DFT results

We ran mBEEF on SiSSe (Cc) and found that its unit cell volume is 304.0 Å³ and its number of atoms in the cell is 12.
We ran r2SCAN on Li3CeSc2Se6 (C2/m) and found that its volume of the unit cell is 534.7 Å³ and its number of atoms in the cell is 24.